Simulation summary

Crystal; Space group; Method; Result
antifluorite lithium selenide; -; DFT-PBE; unit cell volume (Z = 4) 216.9 Å³
Ga₅AlN₄Sb₂; Pmm2; hybrid DFT (HSE06); unit cell volume (12 atoms) 185.4 Å³
W₂GeSiO₈; P3m1; MACE-MPA-0 (machine-learned potential); cell volume (12 atoms) 277.0 Å³
Ag2Te; I4/mmm; DFT (r2SCAN); cell volume (6 atoms) 149.8 Å³
PbBi₆Te₁₀ (lead bismuth telluride); R3̄m; r²SCAN+rVV10; "volume of the unit cell (hexagonal axes) 1779 Å³; number of formula units Z 3"
HfSnO₄ (hafnium tin oxide); P2₁/c; DFT-PBEsol; "unit cell volume 148.3 Å³; number of atoms in the cell 12"
half-Heusler titanium cobalt antimonide; -; DFT-PBEsol; "cell volume (12 atoms) 196.9 Å³; volume per atom 16.41 Å³"
SbB₅N₆; R32; PBE+D3(BJ); "unit cell volume (hexagonal axes) 375.6 Å³; number of formula units Z 3; volume per atom 10.43 Å³"